{"formula": "C11H8Fe2O8S3", "sg": "P-1, #2", "case": "57Fe Mössbauer parameters", "xc": "r2SCAN+rVV10", "mean isomer shift δ (vs. α-Fe) [mm/s]": -0.20}